r2SCAN+U gives trigonal AgMgMnCl6 (space group P-31c, #163) an electrons per atom (filled shells, Ag 4d) of 9.7, a band centre from the Fermi level (filled shells, Ag 4d) of -2.45 eV, an electrons per atom (filled shells, Mn 3d) of 5.1, a band centre from the Fermi level (filled shells, Mn 3d) of -3.62 eV, an electrons per atom (filled shells, Cl 3p) of 5.6 and a band centre from the Fermi level (filled shells, Cl 3p) of -2.60 eV.